Al3TaTi2 [Cmmm] / DFT (PBEsol) / volume of the conventional unit cell (12 atoms) 190.9 Å³ / volume per atom 15.91 Å³
NbAgSe3 [Cmcm] / r2SCAN meta-GGA / volume of the conventional unit cell 428.6 Å³ / number of atoms in the cell 20 / volume per atom 21.43 Å³